Crystal & Symmetry & Theory & Remark & Result \\
\hline
Rb$_{2}$SrBr$_{4}$ (rubidium strontium bromide) & Pbam & r2SCAN+rVV10 & - & unit-cell volume 537.0 Å³; number of formula units Z 2 \\
zincblende InAs & - & r2SCAN meta-GGA & - & unit-cell volume 228.0 Å³; number of formula units Z 4; volume per atom 28.49 Å³ \\
TaTe$_{4}$ (tantalum telluride) & P4/mcc & GGA-PBEsol & - & unit-cell volume (Z = 2) 287.7 Å³; volume per atom 28.77 Å³ \\
Na$_{2}$LaYO$_{4}$ (sodium lanthanum yttrium oxide) & C2/m & GGA-PBEsol & - & unit-cell volume (16 atoms) 238.6 Å³ \\
Y$_{2}$Ge$_{2}$O$_{7}$ & C2/c & r2SCAN meta-GGA & - & unit-cell volume 618.5 Å³; number of formula units Z 4 \\
SnSi$_{4}$C$_{5}$ & Imm2 & PET-MAD-S 1.6 (machine-learned potential) & - & unit-cell volume 227.5 Å³; number of atoms in the cell 20 \\
CoPtSi2 & Pmc21 & vdW-DF-C09 & - & unit-cell volume (Z = 2) 106.4 Å³ \\
CuGa$_{2}$Te$_{4}$ (copper gallium telluride) & P$\bar{4}$2m & GGA-PBEsol & - & unit-cell volume (7 atoms) 198.7 Å³ \\
CdCo$_{3}$O$_{4}$ (cadmium cobalt oxide) & P$\bar{4}$m2 & r2SCAN meta-GGA & not the ground state & unit-cell volume (8 atoms) 101.8 Å³ \\
Sr$_{2}$ScTaO$_{6}$ (strontium scandium tantalum oxide) & P4/mmm & GGA-PBEsol & - & unit-cell volume (Z = 1) 132.0 Å³ \\
Ca$_{2}$PBr & R$\bar{3}$m & r2SCAN+rVV10 & - & unit-cell volume (hexagonal axes) 319.9 Å³; number of atoms in the cell 12 \\
AgO (silver oxide) & P2$_{1}$/c & r2SCAN meta-GGA & - & unit-cell volume 108.2 Å³; number of atoms in the cell 8 \\